Simulation summary

Task: estimate the r2SCAN meta-GGA result for KAgF5 (C2/m).
Answer: hyperbolic window width 2.94 eV and mean ε2 over 800–2500 nm (interband only, no Drude term) 0.05

Q: What does r2SCAN meta-GGA give for Rh₂AuIn (Fm-3m, #225)?
A: The Rh 4d orbital occupancy per atom is 8.5, the EF-referenced center of mass of the occupied Rh 4d partial DOS is -1.85 eV, the Au 5d orbital occupancy per atom is 9.6, the EF-referenced center of mass of the occupied Au 5d partial DOS is -4.32 eV, the In 5s orbital occupancy per atom is 1.2 and the EF-referenced center of mass of the occupied In 5s partial DOS is -6.09 eV.